Calculated properties

Within optB86b-vdW, rutile TaO2 in P42/mnm is found to have a volume of the conventional unit cell of 70.86 Å³, a number of formula units Z of 2 and a volume per atom of 11.81 Å³.
barium copper selenide (BaCu₄Se₃) in Cmcm, no. 63 was studied in PBEsol, where its volume of the conventional unit cell (Z = 4) equals 620.0 Å³.
C₁₂H₁₅BrN₂O₂ in P2₁/m, no. 11 was studied in r²SCAN+rVV10, where its volume of the conventional unit cell equals 553.0 Å³ and its number of formula units Z equals 2.
Within AM05, Ag₂AsOF₅ in Imm2, no. 44 is found to have a volume of the conventional unit cell of 322.9 Å³ and a number of atoms in the cell of 18.
Within PBE, BaCr2P2 in I4/mmm is found to have a volume of the conventional unit cell of 193.9 Å³ and a number of atoms in the cell of 10.
calcium magnesium oxide (Ca₂MgO₃) in P6₃/mmc, no. 194 was studied in r2SCAN, where its volume of the conventional unit cell equals 146.0 Å³, its number of atoms in the cell equals 12 and its volume per atom equals 12.17 Å³.
rubidium cerium thorium selenide (Rb₂CeThSe₄) in P2/m, no. 10 was studied in r²SCAN+rVV10, where its volume of the conventional unit cell (8 atoms) equals 257.4 Å³ and its volume per atom equals 32.18 Å³.
Within r²SCAN+rVV10, Bi₃AsTe₃ in P2₁/m, no. 11 is found to have a volume of the conventional unit cell (Z = 2) of 467.9 Å³.
neodymium palladium antimonide (Nd₂Pd₃Sb₄) in P4/nmm, no. 129 was studied in r²SCAN+rVV10, where its volume of the conventional unit cell equals 418.0 Å³, its number of atoms in the cell equals 18 and its volume per atom equals 23.22 Å³.
the Ag-Al compound AgAl in Pmma, no. 51 was studied in vdW-DF3-opt1, where its volume of the conventional unit cell (Z = 2) equals 65.01 Å³.
GaMoO₄F in P4/nmm, no. 129 was studied in HSE06, where its volume of the conventional unit cell equals 184.1 Å³, its number of formula units Z equals 2 and its volume per atom equals 13.15 Å³.
Within PET-OMat-S (machine-learned potential), tungsten aluminum oxide (WAlO₄) in C2/m, no. 12 (remark: doubtful) is found to have a volume of the conventional unit cell of 253.4 Å³ and a number of atoms in the cell of 24.
NbWMo3 in I4mm was studied in PBEsol, where its volume of the conventional unit cell equals 158.0 Å³ and its number of formula units Z equals 2.
palmierite-type Ba3Nb2O8 in R-3m was studied in r2SCAN, where its volume of the conventional unit cell (hexagonal axes, Z = 3) equals 679.0 Å³.
Within r2SCAN, radium bismuth oxide (RaBiO₃) in Pm-3m, no. 221 is found to have a volume of the conventional unit cell (Z = 1) of 85.55 Å³.
Within PBEsol, zincblende AlSb is found to have a volume of the conventional unit cell of 234.7 Å³ and a number of formula units Z of 4.